[r²SCAN] RuSnY (space group P-62m): electronic density of states at the Fermi level N(EF) = 0.64 per eV per atom
[r²SCAN] Fe5Ir (space group Cmmm): real dielectric function ε1(633 nm) = -2.5, imaginary part of the dielectric function at 633 nm = 23